Crystal; Space group; System; Theory; Remark; Result; experiment
HF; Cmc2_1, no. 36; P = 1 GPa; DD-r2SCANH; -; calculated minimum direct band gap 15.27 eV; -
Zr3VPd12; P4/mmm, no. 123; -; r²SCAN; -; μ_V 1.92 μ_B; -
NbAuZnGa; Pmmm, no. 47; -; r²SCAN; -; "elastic modulus c44 76.7 GPa; elastic modulus c55 71.0 GPa; elastic modulus c66 89.6 GPa"; -
VCrPt14; P4/mmm, no. 123; -; r²SCAN; -; "mean Bader basin volume V_Bader of V 8.9 Å^3; mean Bader basin volume V_Bader of Cr 9.2 Å^3; mean Bader basin volume V_Bader of Pt 15.9 Å^3"; -
Cs2PdH4; P4_2/mnm, no. 136; -; r²SCAN; -; calculated minimum direct band gap 3.182 eV; -
R-3c Al2O3(0001) on Pnma Sb2Se3(100); -; -; r2SCAN+rVV10 with HSE06 band edges; -; "VBM of Al2O3 relative to Sb2Se3 -0.90 eV; CBM of Al2O3 relative to Sb2Se3 5.95 eV"; -
CeIrSi3; I4mm, no. 107; -; r²SCAN; -; "silicon 3p occupation number per atom 2.6; barycentre of the filled part of the Si 3p band referenced to the Fermi energy -4.14 eV"; -
VAlC2; P3m1, no. 156; -; PET-OMat-S (machine-learned potential); -; formation enthalpy 0.05 eV atom⁻¹; -
Mg3NbIr4; P4/mmm, no. 123; -; rev-vdW-DF2; doubtful: it includes the strain energy of another functional's geometry; formation enthalpy -0.41 eV atom⁻¹; -
SrNb(PO4)2; C2/m; -; r2SCAN shifted to the HSE06 gap; -; "principal refractive index at 589 nm (axis inclined 24° to c) 1.74; n(589 nm) at 8° from the b axis 1.77; refractive index at 589 nm for light polarized at 28° to a 1.81"; -
TiFe; Pm-3m, no. 221; -; RPBE; -; "spin magnetic moment of Ti 0.00 μ_B; spin magnetic moment of Fe 0.00 μ_B"; -
Hg2SnSiP4; I-4, no. 82; -; r²SCAN; -; net magnetization 0.00 μB per atom; -
LiCe2GaS5; Cmc2_1, no. 36; -; r²SCAN; -; "main component V_zz of the EFG tensor at Li 0.034 ×10²¹ V/m²; η of the EFG at Li 0.09; magnitude of the Li quadrupole coupling constant 0.033 MHz; max. NQR freq. (Li) 0.016 MHz; main component V_zz of the EFG tensor at Ga 0.77 ×10²¹ V/m²; η of the EFG at Ga 0.53"; -
La3RuGa3Ge2; P-62m, no. 189; -; r²SCAN; -; ρλ along the worst axis 37.4 ×10⁻¹⁶ Ω m²; -
CaHg(CO3)2; R-3, no. 148; -; r²SCAN; -; "E_hull 0.0 meV atom⁻¹; atomization energy per atom 5.21 eV atom⁻¹; calculated density 4.88 g cm⁻³; formation energy per atom including spin-orbit coupling -1.725 eV atom⁻¹"; -
Fm-3m NaCl(100) on Pca21 CoAsS(100), fit 2; -; -; r2SCAN+rVV10 with HSE06 band edges; -; "VBM of NaCl relative to CoAsS -2.00 eV; CBM of NaCl relative to CoAsS 2.90 eV"; -
Sr3Al2As4; C2/c, no. 15; P = 1.5 GPa; r2SCAN+D3(BJ); without LO-TO splitting; highest phonon wavenumber at q = 0 (without LO–TO splitting) 363 cm-1; -
Ag4Cl5; P-1; -; r2SCAN+rVV10; -; "average Ag Bader charge 0.68 e; average Cl Bader charge -0.55 e"; -
Ca2IrCuN; P4/mmm, no. 123; neutral point defect Vac_Cu, 30-atom simulation cell; PBEsol; -; electronic DOS in a window of about ±0.4 eV centered on the Fermi energy 0.382 states/eV per atom; -
LuSc7O4; R3m, no. 160; -; r²SCAN; -; net magnetization 0.00 μB per atom; -
rock-salt CaO; Fm-3m; holes; HSE06 + SOC; -; "S at carrier concentration 1e+18 cm⁻³ and T = 300 K 636 μV K⁻¹; S at carrier concentration 1e+19 cm⁻³ and T = 300 K 439 μV K⁻¹; S at carrier concentration 1e+20 cm⁻³ and T = 300 K 251 μV K⁻¹; S at carrier concentration 1e+21 cm⁻³ and T = 300 K 99 μV K⁻¹"; -
Fm-3m SrF2(111) on P42/nmc ZrO2(101); -; -; r2SCAN+rVV10 with HSE06 band edges; -; "VBM of SrF2 relative to ZrO2 -2.36 eV; CBM of SrF2 relative to ZrO2 1.02 eV"; -
olivine Mg2GeO4; -; -; r²SCAN; -; "frequency of the most intense IR-active phonon 355 cm-1; intensity of the strongest IR band 509 km/mol; total IR intensity 3773 km/mol; wavenumber of the highest-lying longitudinal polar phonon 869 cm-1"; -
Ir3Cu2; R-3m; -; HSE12s; -; calculated band gap 0.00 eV; -
Ca3IBr5; Cmmm; -; r2SCAN+rVV10; -; "main component V_zz of the EFG tensor at I -16.0 ×10²¹ V/m²; η of the EFG at I 0.86; magnitude of the I quadrupole coupling constant 266 MHz; max. NQR freq. (I) 71.9 MHz"; -
TiO2(B); C2/m, no. 12; -; r²SCAN; -; "shear modulus μ 67.5 GPa; elastic modulus 182 GPa; ν 0.35; calculated density 3.72 g cm⁻³; bulk modulus 199 GPa; universal anisotropy factor A_U 0.44"; "density = 3.73 g/cm³ (TiO2(B), monoclinic); TiO2 (phase not stated): shear modulus = 111 GPa, Poisson's ratio = 0.268 (single crystal); TiO2 (rutile, P42/mnm): Young's modulus = 290 GPa, bulk modulus = 215.5 GPa (adiabatic, ultrasonic)"
LaVO4; P4/nbm; electrons; r2SCAN + SOC; -; largest ratio of power factor to scattering time at room temperature with a thermopower of at least 100 μV/K in magnitude 12 ×10¹⁰ W/(m K² s); -
Ca3YPt8; R3m; -; r²SCAN; -; "yttrium 4d occupation number per atom 2.1; barycentre of the filled part of the Y 4d band referenced to the Fermi energy -3.19 eV; platinum 5d occupation number per atom 9.1; barycentre of the filled part of the Pt 5d band referenced to the Fermi energy -3.45 eV"; -
Gd5Tc2O12; C2/m; -; r²SCAN; -; calculated minimum direct energy gap 0.25 eV; -
Li2CaNpTe4; P2/m, no. 10; -; r2SCAN+rVV10; -; conduction-band effective mass 2.80 m_0; -
SrIr2GaSi; P4/nmm, no. 129; (101)-oriented surface; r²SCAN; -; E_vac − E_F 3.00 eV; -
BaSr4Au2O8; I4/mmm, no. 139; vanadium atom occupying a strontium lattice site; r2SCAN with HSE06 band edges; -; emission FWHM at room temperature for hole capture in charge state 0 0.52 eV; -